Calculated properties

r2SCAN+D4 gives monoclinic SbSeCl (C2/m, no. 12) a density of 4.66 g/cm³. r²SCAN predicts that orthorhombic Cu9P (Cmmm, no. 65) has a density of 8.65 g/cm³, a cohesive energy of 3.84 eV/atom and a states at Fermi level of 0.304 per eV per atom.